Simulation summary

With r2SCAN+rVV10, harmonic, we obtain for V3Te (Pm-3n) an edge wavenumber ratio ν_high/ν_low for the first gap in the r2SCAN lattice vibration spectrum (1 in the absence of a gap) of 1.1, a DFT-r2SCAN zero point energy of 41.6 meV per atom and a harmonic vibrational entropy at 298 K from r2SCAN of 102.8 J/(mol K). Calculations on YNb4S8 (P6_3/mmc) with r2SCAN yield an E_hull of 0.0 meV per atom, a cohesive energy per atom of 5.67 eV per atom, a density of states at the Fermi energy of 0.31 per eV per atom, a band-structure Sommerfeld coefficient γ_band of 9.4 mJ/(mol K²) and a density of 4.43 g/cm³. Calculations on holmium orthotantalate (HoTaO4) (P2/c) with r2SCAN yield a C_v(50 K) of 19.2 J/(mol K), a C_v(100 K) of 49.2 J/(mol K), a C_v(200 K) of 90.6 J/(mol K), a C_v(298 K) of 113.4 J/(mol K), a C_v(600 K) of 138.0 J/(mol K) and a C_v(1000 K) of 145.2 J/(mol K). With PBEsol+DMFT, we obtain for V6Fe7 (R-3m) a Sommerfeld coefficient γ of 107.74 mJ/(mol K²).